First-principles data

## LiAcZr₂N₄ in Cmcm, #63
DFT-r2SCAN results
N 2p electron count per atom (filled states): 4.1
N 2p-band center vs. VBM (occupied states): -2.16 eV